When Ge–Sb–Se glass (44 at.% Ge, 20 at.% Sb and 36 at.% Se) is calculated with r2SCAN+rVV10 (remark: a learned potential made the glass), the phonon contribution to the entropy at 300 K is 4.83 k_B per atom and the ZPE is 26.2 meV atom⁻¹.
When Sr(BH$_{4}$)$_{2}$ (strontium borohydride) (space group Pbcn, no. 60) is calculated with DFT-r2SCAN, the C$_{V}$ at 50 K is 26 J/(mol K), the C$_{V}$ at 100 K is 57 J/(mol K), the C$_{V}$ at 200 K is 94 J/(mol K), the C$_{V}$ at 298 K is 117 J/(mol K), the C$_{V}$ at 600 K is 170 J/(mol K) and the C$_{V}$ at 1000 K is 214 J/(mol K).
We ran PBEsol+DMFT on Rh$_{4}$TiMg$_{3}$ (space group P4/mmm, no. 123) (uniaxial strain ε = +1.2% along [001]) and found that its linear specific heat coefficient γ is 7.800 mJ/(mol K²).
When Au$_{3}$Ca (space group Pmmn, no. 59) is calculated with DFT-r2SCAN, the energy above hull (E$_{hull}$) is 32 meV atom⁻¹, the cohesive energy per atom is 3.67 eV per atom, the Fermi-level density of states is 0.32 per eV per atom, the γ$_{band}$ is 3.00 mJ/(mol K²), the mass density is 13.28 g/cm^3 and the formation energy per atom including spin-orbit coupling is -0.574 eV per atom.